According to hybrid DFT (HSE06), the (010) surface of ScNb2O6 (P21/c) (4.8 Å film) (remark: doubtful: the k-points may have missed a band edge, or a crossing of bands) has a conduction band minimum below the vacuum level of 3.55 eV.
At the DFT (r2SCAN) level, Cr3Si-type Nb₃Si (temp. 300 K) shows a phonon frequency at which cumulative κ_lat reaches 50% of the total of 75 cm-1 and a phonon frequency at which cumulative κ_lat reaches 90% of the total of 185 cm-1.
According to r²SCAN+rVV10, RbBS2 (R-3c) has a vibrational Helmholtz free energy at 50 K of 55 meV/atom, a vibrational Helmholtz free energy at 100 K of 49 meV/atom, a vibrational Helmholtz free energy at 200 K of 29 meV/atom, a vibrational Helmholtz free energy at 298 K of 1 meV/atom, a vibrational Helmholtz free energy at 600 K of -125 meV/atom and a vibrational Helmholtz free energy at 1000 K of -347 meV/atom.
According to PET-OMAD-S (machine-learned potential), As1 Hg1 In1 Se1 (R3m) (remark: without LO-TO splitting) has a highest-frequency Γ mode without LO–TO splitting of 215 cm-1.
According to r²SCAN+rVV10, Ce1 Pa1 Rb2 Se4 (P2/m) has a DOS at the Fermi level of 0.39 per eV per atom.
At the DFT (r2SCAN) level, Mg6Se5S (C2/m) shows an electron mass in a direction 2° away from the perpendicular to the b–c plane of 0.32 mₑ, an electron effective mass along the b axis of 0.32 mₑ and a me* (2° from [001]) of 0.32 mₑ.
At the DFT (r2SCAN) level, Fe1 Mo6 N2 Ni3 (P2₁) shows a Mo–N nearest-neighbor distance of 2.08 Å, a Fe–Ni nearest-neighbor distance of 2.45 Å and a nearest-neighbour spacing d(Ni–Ni) of 2.47 Å.
At the HSE06 with spin–orbit coupling level, free carriers (electrons) in Mg4 N4 Zr1 (P-1) shows a Seebeck coefficient S at T = 300 K and doping concentration 1e+18 cm⁻³ of -366 μV K⁻¹, a Seebeck coefficient S at T = 300 K and doping concentration 1e+19 cm⁻³ of -179 μV K⁻¹ and a Seebeck coefficient S at T = 300 K and doping concentration 1e+20 cm⁻³ of -53 μV K⁻¹.